According to DFT (r2SCAN), MgZn3O4 (C2/m) has a cell volume V of 396.5 Å³ and a number of formula units Z of 4.
At the HSEsol level, cadmium bromide (P-3m1) shows a cell volume V (Z = 1) of 90.27 Å³.
According to DFT (PBEsol), Zr2HfN3 (Immm) has a cell volume V of 140.7 Å³ and a number of formula units Z of 2.
According to PET-OMat-S (machine-learned potential), Hg2SeTe (P3m1) has a cell volume V of 135.6 Å³ and a number of formula units Z of 1.